DFT results

Task: estimate the r2SCAN+U+rVV10 result for Cs₂I₅Mn (P4/mmm).
Answer: ħω_p 1.65 eV, root-mean-square Fermi velocity 3.70 ×10⁵ m/s, product of electrical resistivity ρ and carrier mean free path λ 73.2 ×10⁻¹⁶ Ω m², ħω_p,min 1.40 eV, largest principal value of ωp 1.76 eV and resistivity–mean free path product along the best axis 63.8 ×10⁻¹⁶ Ω m²

Q: What does DFT-r2SCAN give for AuIn₂Ni (Imm2)?
A: The ħω_p is 6.47 eV, the root-mean-square Fermi velocity is 8.47 ×10⁵ m/s, the product of electrical resistivity ρ and carrier mean free path λ is 10.6 ×10⁻¹⁶ Ω m², the ħω_p,min is 5.73 eV, the largest principal value of ωp is 7.30 eV and the resistivity–mean free path product along the best axis is 8.94 ×10⁻¹⁶ Ω m².

Q: What does DFT-r2SCAN give for ruthenium monoboride (I4₁md)?
A: The ħω_p is 4.74 eV, the root-mean-square Fermi velocity is 3.81 ×10⁵ m/s, the product of electrical resistivity ρ and carrier mean free path λ is 9.70 ×10⁻¹⁶ Ω m², the ħω_p,min is 3.74 eV, the largest principal value of ωp is 5.17 eV and the resistivity–mean free path product along the best axis is 9.47 ×10⁻¹⁶ Ω m².

Task: estimate the DFT-r2SCAN result for CaCo₄Ga₂La₂ (C2/m).
Answer: ħω_p 2.61 eV, root-mean-square Fermi velocity 3.41 ×10⁵ m/s, product of electrical resistivity ρ and carrier mean free path λ 28.5 ×10⁻¹⁶ Ω m², ħω_p,min 1.86 eV, largest principal value of ωp 3.34 eV and resistivity–mean free path product along the best axis 17.8 ×10⁻¹⁶ Ω m²

Task: estimate the DFT-r2SCAN result for RhPt2Cu (Cmmm).
Answer: ħω_p 7.36 eV, root-mean-square Fermi velocity 6.04 ×10⁵ m/s, product of electrical resistivity ρ and carrier mean free path λ 5.74 ×10⁻¹⁶ Ω m², ħω_p,min 6.81 eV, largest principal value of ωp 8.13 eV and resistivity–mean free path product along the best axis 4.85 ×10⁻¹⁶ Ω m²

Task: estimate the DFT-r2SCAN result for Ni₄PtY (F-43m).
Answer: ħω_p 3.21 eV, root-mean-square Fermi velocity 2.20 ×10⁵ m/s, product of electrical resistivity ρ and carrier mean free path λ 12.4 ×10⁻¹⁶ Ω m² and current spin polarisation P 0.0 %

Task: estimate the DFT-r2SCAN result for Al₂CCoTi₃ (Fd-3m).
Answer: ħω_p 1.62 eV, root-mean-square Fermi velocity 1.12 ×10⁵ m/s and product of electrical resistivity ρ and carrier mean free path λ 24.1 ×10⁻¹⁶ Ω m²

Q: What does DFT-r2SCAN give for TiV2Pd (Ama2)?
A: The ħω_p is 1.74 eV, the root-mean-square Fermi velocity is 1.40 ×10⁵ m/s, the product of electrical resistivity ρ and carrier mean free path λ is 25.3 ×10⁻¹⁶ Ω m², the ħω_p,min is 1.57 eV, the largest principal value of ωp is 1.84 eV and the resistivity–mean free path product along the best axis is 22.4 ×10⁻¹⁶ Ω m².